DFT results

PdBa4P (space group P2/m) | r2SCAN+rVV10 | crystal binding energy relative to isolated atoms: 3.49 eV per atom | D_calc: 3.96 g/cm3
Ca5LaN4 (space group C2/m) | r²SCAN | crystal binding energy relative to isolated atoms: 4.32 eV per atom | D_calc: 3.20 g/cm3
Ba2S (space group P42/mnm) | r2SCAN+rVV10 | crystal binding energy relative to isolated atoms: 4.02 eV per atom | D_calc: 3.96 g/cm3
NpMnKTe3 (space group P21/m) | r2SCAN+rVV10 | crystal binding energy relative to isolated atoms: 3.94 eV per atom | D_calc: 5.60 g/cm3 | DFT+SOC formation energy: -1.096 eV per atom
NpMnSe3 (space group Cmcm) | r²SCAN | crystal binding energy relative to isolated atoms: 4.38 eV per atom | D_calc: 7.64 g/cm3 | DFT+SOC formation energy: -1.331 eV per atom
NpNaI4 (space group C2/m) | r2SCAN+rVV10 | crystal binding energy relative to isolated atoms: 3.38 eV per atom | D_calc: 5.20 g/cm3 | DFT+SOC formation energy: -1.346 eV per atom
gallium(III) arsenate (GaAsO4) (space group Cmmm) | AFQMC | crystal binding energy relative to isolated atoms: 4.503 eV per atom
NpTh2K3N6 (space group C2/m) | r²SCAN | crystal binding energy relative to isolated atoms: 5.06 eV per atom | D_calc: 6.84 g/cm3 | DFT+SOC formation energy: -1.126 eV per atom
NpSrCsCl6 (space group P-31c) | r2SCAN+rVV10 | crystal binding energy relative to isolated atoms: 4.27 eV per atom | D_calc: 3.31 g/cm3
AlAu3La4 (space group Pmm2) | r²SCAN | crystal binding energy relative to isolated atoms: 4.44 eV per atom | D_calc: 8.66 g/cm3 | DFT+SOC formation energy: -0.764 eV per atom